Calculated properties

r2SCAN+rVV10 predicts that cesium terbium cadmium selenide (CsTbCdSe3) (Cmcm) (T = 600 K) has a frequency at 50% cumulative lattice thermal conductivity of 36 cm⁻¹ and a frequency at 90% cumulative lattice thermal conductivity of 120 cm⁻¹.
r2SCAN+rVV10 gives zinc indium selenide (ZnIn2Se4) (P-42m) (T = 300 K) a frequency at 50% cumulative lattice thermal conductivity of 39 cm⁻¹ and a frequency at 90% cumulative lattice thermal conductivity of 72 cm⁻¹.